Simulation summary

tetragonal Fe2BaSb2 (space group I4/mmm) | DFT (r2SCAN) | conventional cell volume (Z = 2) 259.8 Å³ | volume per atom 25.98 Å³
RbPtIr2O6 (space group Cmmm) | DFT (r2SCAN) | conventional cell volume (20 atoms) 246.6 Å³
rhombohedral IrSrGe2 (space group R-3m) | HSE12s | conventional cell volume (hexagonal axes, Z = 3) 253.5 Å³
orthorhombic PdV12Si3 (space group Pmmm) | DFT (r2SCAN) | conventional cell volume (16 atoms) 208.0 Å³
tetragonal Co4GdB4 (space group P4_2/nmc) | DFT-PBE | conventional cell volume (18 atoms) 176.4 Å³ | volume per atom 9.800 Å³
orthorhombic Ir2NbTi3 (space group Cmmm) | DFT (r2SCAN) | conventional cell volume (Z = 2) 184.3 Å³
trigonal NaCsSiF6 (space group P312) | DFT (r2SCAN) | conventional cell volume 161.6 Å³ | number of atoms in the cell 9
zinc-blende BeO | DFT (r2SCAN) | conventional cell volume 54.72 Å³ | number of formula units Z 4
CaC2-type YC2 | rev-vdW-DF2 | conventional cell volume 82.26 Å³ | number of formula units Z 2
orthorhombic MoW7Mg16O40 (space group Fmm2) | r2SCANh | conventional cell volume 3036 Å³ | number of formula units Z 4
cubic InFeMnV (space group F-43m) | DFT (LDA) | conventional cell volume (Z = 4) 201.7 Å³
cubic ZnPtVLi (space group F-43m) | LAK | conventional cell volume (Z = 4) 219.4 Å³